According to r²SCAN, CuPt$_2$Sn (I4/mmm, #139) has a mean Bader basin volume (Pt) of 18.4 Å³, a mean Bader basin volume (Cu) of 11.0 Å³ and a mean Bader basin volume (Sn) of 14.2 Å³.
According to r²SCAN, Al$_3$CrGe$_2$La$_3$ (P$\bar{6}$2m, #189) has a states at the Fermi level of 0.22 per eV per atom.
According to r²SCAN, Ni2Rh4Sn2B (I4/mmm) has a log moment slope with log volume of 1.73 and a hydrostatic bulk modulus of 208 GPa.
According to HSE, copper in an interstitial position in ZB AsIn has a transition level above valence band (+1/0) of 0.43 eV and a transition level below conduction band (+1/0) of 0.00 eV.
According to r²SCAN, Ca$_8$Cr$_3$N$_8$ (C2/m, #12) has an electrons per atom (filled shells, Cr 3d) of 4.7, a band centre from the Fermi level (filled shells, Cr 3d) of -3.40 eV, an electrons per atom (filled shells, N 2p) of 4.4 and a band centre from the Fermi level (filled shells, N 2p) of -4.03 eV.
At the r²SCAN level, AlB$_6$Mg$_2$ (Pbam, #55) shows a states at the Fermi level of 0.13 per eV per atom.
At the r²SCAN level, NdCu4Ag (F-43m) shows an energy of formation of -0.18 eV per atom.
At the r²SCAN+rVV10 level, 1L-ZrS$_3$/1L-MgAl$_2$Se$_4$ shows a binding energy of 13.9 meV/Å², a spacing of 3.56 Å and an interface dipole of 0.0959 eV.
According to r²SCANh, ordered NaCl$_{0.5}$Br$_{0.5}$ (P4/mmm, #123) has a volume of 23.9 Å³ per atom.
At the r²SCAN+rVV10 level, ordered SnTe$_{0.25}$Se$_{0.75}$ (Pm, #6) shows an elastic constant (C44) of 16.0 GPa, an elastic constant (C55) of 19.2 GPa, an elastic constant (C66) of 35.9 GPa, an elastic constant (C15) of 0.7 GPa, an elastic constant (C25) of 0.1 GPa and an elastic constant (C35) of 0.2 GPa.
According to r²SCAN+rVV10, Sr2LaYS4 (P2/m) has a states at the Fermi level of 0.38 per eV per atom.
At the PET-OMat-S (machine-learned potential) level, a neutral tungsten vacancy (site 1 of 2) in Cr$_2$N$_5$W$_3$ (P$\bar{6}$m2, #187) (relative to the pure elements, supercell of 40 atoms) shows a defect formation energy of -0.50 eV.
At the r²SCAN with spin–orbit coupling level, hole-type charge carriers in ordered In$_{1.5}$Ga$_{0.5}$O$_3$ (R$\bar{3}$, #148) shows a Seebeck coefficient at 600 K (doping 1e+18 per cm³) of 815 μV/K, a Seebeck coefficient at 600 K (doping 1e+19 per cm³) of 616 μV/K, a Seebeck coefficient at 600 K (doping 1e+20 per cm³) of 418 μV/K and a Seebeck coefficient at 600 K (doping 1e+21 per cm³) of 219 μV/K.
At the r²SCAN with spin–orbit coupling level, anti-Ruddlesden-Popper Ca$_4$OSb$_2$ shows a undoped Seebeck coefficient (600 K) of -196 μV/K and a undoped Seebeck coefficient (900 K) of -133 μV/K.
According to r²SCAN+rVV10 with HSE06 band edges, O on Se's site in Y2Se3 (Fddd) (site 16e at 0.37 0.12 0.12, in the growth that favours it most) has a formation energy with Fermi level in mid gap of 1.25 eV.
According to r²SCAN, AgCr$_5$S$_8$ (P2$_1$/m, #11) has a net moment of 0.00 μB per atom.
At the vdW-DF-cx level, HfTi2S6 (C2/m) (on the lattice of HfZr2S6) shows a hole mass (harmonic mean over directions) of 0.771 m_e.
At the GGA-PBEsol level, AuPd$_2$Te$_6$ (P$\bar{3}$1m, #162) ((0001) in-plane biaxial strain of -2.4%) shows an energy relative to the unstrained cell of 10.56 meV/atom and a mean in-plane stress, positive in tension of -2.897 GPa.
According to r²SCAN+rVV10, C$_{12}$H$_9$Cl$_3$INO (P$\bar{1}$, #2) has a nearest neighbours (H–N) of 1.01 Å, a nearest neighbours (H–O) of 1.01 Å, a nearest neighbours (C–H) of 1.08 Å, a nearest neighbours (C–O) of 1.34 Å, a nearest neighbours (C–C) of 1.38 Å and a nearest neighbours (C–Cl) of 1.72 Å.
At the r²SCAN shifted to the HSE06 gap level, Cs$_2$O$_{11}$Ti$_5$ (C2/m, #12) shows an onset of direct absorption at 1 per μm of 4.70 eV, a calculated onset above band gap of 0.05 eV, an onset of direct absorption at 10 per μm of 5.18 eV, a direct absorption at 589 nm of 0.00 per μm and an efficiency of an ideal solar cell 0.5 μm thick by direct absorption of 0.0 %.
At the r²SCAN+U and HSE06 level, Mn$_2$O$_6$Ti (P$\bar{3}$1m, #162) shows a highest polar longitudinal frequency of 797 cm-1.
According to GGA-PBEsol, AlB$_2$N$_3$ (P6$_3$mc, #186) (under 4 GPa) has a volume of 7.3 Å³ per atom.
At the HSE level, LiNa$_3$O$_5$W (P$\bar{1}$, #2) shows a calculated least direct gap of 5.05 eV, a calculated band gap with spin-orbit coupling of 4.97 eV and a calculated least direct gap with spin-orbit coupling of 4.97 eV.
According to r²SCAN, ordered InSb$_{0.5}$P$_{0.5}$ (I$\bar{4}$2d, #122) has a shear modulus of 28 GPa and a Young's modulus of 71 GPa.